DFT results

formula & space group & method & result \\
\hline
RbIrSe2 (rubidium iridium selenide) & No. 166 & DFT-LDA & conventional cell volume (hexagonal axes, Z = 3) 274.1 Å³ \\
scheelite-type calcium selenate & - & r2SCAN+rVV10 & unit cell volume 292.8 Å³; number of atoms in the cell 24 \\
HgBe4Se4Te & No. 44 & r2SCAN meta-GGA & unit-cell volume 407.9 Å³; number of formula units Z 2 \\
ZnTiGa2 intermetallic & No. 123 & HSE06 hybrid DFT & volume of the conventional unit cell (Z = 1) 60.08 Å³; volume per atom 15.02 Å³ \\
PbSe2 & P42/mnm & DFT (PBEsol) & unit cell volume 181.4 Å³; number of formula units Z 2 \\
BC8 elemental silicon & - & r2SCAN meta-GGA & volume of the unit cell 293.8 Å³; number of atoms in the cell 16 \\
PtNiGeSi & No. 6 & DFT (PBE) & cell volume V 117.4 Å³; number of atoms in the cell 8 \\
Ti3GeO8 & No. 21 & r2SCAN+rVV10 & unit cell volume 266.6 Å³; number of atoms in the cell 24 \\
dihafnium sulfide & No. 194 & DFT (PBEsol) & cell volume V (6 atoms) 113.1 Å³ \\
Ga3AsPN & No. 4 & PET-OMat-S (machine-learned potential) & cell volume V 216.4 Å³; number of formula units Z 2; volume per atom 18.03 Å³ \\
Pt5SiSb & No. 123 & r2SCAN meta-GGA & unit cell volume 112.9 Å³; number of formula units Z 1; volume per atom 16.13 Å³ \\
In2Nb4O11 (indium niobium oxide) & No. 167 & r2SCAN meta-GGA & cell volume (hexagonal axes, Z = 6) 1291 Å³ \\
ordered K0.5Li0.5S & No. 194 & SevenNet-0 (machine-learned potential) & unit cell volume (8 atoms) 192.7 Å³ \\
SiC3P4O12N8H20 & P1 & HSE06+D3 & conventional cell volume (48 atoms) 458.4 Å³ \\
Ni2Pd3 intermetallic & No. 166 & DFT (PBEsol) & unit cell volume (hexagonal axes, Z = 3) 196.6 Å³ \\
LiMg2Mn3O8 & R3m & CHGNet 0.3.0 (machine-learned potential) & unit cell volume (hexagonal axes) 447.8 Å³; number of atoms in the cell 42 \\